With DFT-PBEsol, we obtain for IrLa2Ba (space group R3m) a frequency of the lowest Γ-point optical mode (negative values denote imaginary frequencies) of 27.81 cm⁻¹. With DFT-r2SCAN, we obtain for CdPtF6 (space group R-3) a one-dimensional rms displacement of Cd atoms at 0 K of 0.042 angstrom, a one-dimensional rms displacement of Pt atoms at 0 K of 0.033 angstrom and a one-dimensional rms displacement of F atoms at 0 K of 0.067 angstrom. Calculations on CoAgTeO6 (space group Cc) with r2SCAN+U yield an average Ag Bader charge of 1.18 e, an average Co Bader charge of 1.68 e, an average Te Bader charge of 3.38 e and an average O Bader charge of -1.04 e. Calculations on TcRb3F8 (space group P63mc) with DFT-r2SCAN yield an EFG tensor eigenvalue Vzz for Rb of -2.52 ×10²¹ V/m², an asymmetry parameter η of the Rb EFG tensor of 0.17, an abs(CQ) for Rb of 8.14 MHz, a highest ν_NQR(Rb) of 4.09 MHz, an EFG tensor eigenvalue Vzz for Tc of 8.82 ×10²¹ V/m² and an asymmetry parameter η of the Tc EFG tensor of 0.00. With DFT-r2SCAN, we obtain for a F–Ga defect pair (F_i–Ga_Ge) in germanium a binding energy Eb for (Ga_Ge-F_i)^0 formed from Ga_Ge^- + F_i^+ (energy cost of separating the pair) of 0.71 eV and a binding energy Eb for (Ga_Ge-F_i)^2- formed from Ga_Ge^- + F_i^- (energy cost of separating the pair) of -0.27 eV. Calculations on NpPb2K3Se6 (space group C2/m) with r2SCAN+rVV10 yield an EFG tensor eigenvalue Vzz for Pb of -0.90 ×10²¹ V/m² and an asymmetry parameter η of the Pb EFG tensor of 0.44. Calculations on Ga2Ag2Y (space group I4/mmm) with DFT-r2SCAN yield an unscreened free-electron (Drude) plasma energy of 6.05 eV, a minimum principal-axis bare plasma energy ħω_p,min of 5.49 eV, a first (lowest) plasmon energy of 12.18 eV, a localized surface plasmon resonance quality factor −ε1/ε2 at 633 nm of 0.77, a solar absorptance at zero transmittance of 35 % and a visible light transmission (VLT) through a 10 nm film of 44 %. With DFT-r2SCAN, we obtain for Hf3CuZn2 (space group P4/mmm) a stiffness matrix element C11 of 158 GPa, a stiffness matrix element C12 of 108 GPa, a stiffness matrix element C13 of 112 GPa, a stiffness matrix element C33 of 162 GPa, a stiffness matrix element C44 of 73.5 GPa and a stiffness matrix element C66 of 69.2 GPa. With DFT-PBEsol, we obtain for CoNaCs2C6N6 (space group Fm-3m) (+3.6% isotropic strain within the (001) plane) (remark: doubtful: two programs disagree under PBEsol) an electron band mass of 6.20 m_0. With DFT-HSE06, we obtain for the (120) face of CdCu2SiSe4 (space group Pmn21) (CuSe termination above CdSe and Se, from the bulk band edges) a surface ionization potential of 5.44 eV. Calculations on Zn3FrF9 (space group P6/mmm) with DFT-r2SCAN yield a distance between the nearest zinc and fluorine atoms of 1.94 angstrom and a distance between the nearest francium and fluorine atoms of 3.28 angstrom. With r2SCAN+rVV10, we obtain for hexagonal Ta4AlC3(0001) on cubic Mg2Ge(111) a shortest interfacial contact distance of 2.74 angstrom and a potential step due to the interface dipole of 2.29 eV. With DFT-r2SCAN, we obtain for AuAg5F2 (space group I4/mmm) (remark: metallic, and in good metals electrons carry most of the heat) a ratio of bulk modulus to shear modulus of 9.19, a vl of 3.44 km s⁻¹, a shear wave velocity of 1.06 km s⁻¹, an average sound velocity of 1.21 km s⁻¹, a ΘD of 145 K and a κ_min of 0.50 W/(m K). Calculations on amorphous Si90Al10 oxynitride with 90% N with r2SCAN+rVV10 (remark: a learned potential made the glass) yield an ion-clamped dielectric constant of 3.99 and a relative permittivity εr (static) of 8.54. With DFT-r2SCAN, we obtain for Ta3LuO9 (space group Pnma) an average volume of lutetium atoms by Bader partitioning of 11.8 Å3, an average volume of tantalum atoms by Bader partitioning of 8.9 Å3 and an average volume of oxygen atoms by Bader partitioning of 12.3 Å3. With DFT-r2SCAN, we obtain for 2-MnP4 (space group P-1) a ΔE_hull of 0.0 meV/atom, a cohesive energy of the solid of 3.70 eV atom⁻¹ and a density ρ of 4.10 g/cc. Experimentally, it has a density of 4.065 g/cm³ (triclinic 2-layer (2L), 298 K, X-ray density).